Formula & Symmetry & Method & ω$_{max}$(Γ) of the simulation cell [cm^-1] & Mixing energy relative to SnSe$_{2}$ and HfSe$_{2}$ in the P$\bar{3}$m1 structure [meV/atom] \\
\hline
HfSn$_{3}$Se$_{8}$ (hafnium tin selenide) & P$\bar{3}$m1 & r2SCAN+D3(BJ) & 245.1 & 44.87 \\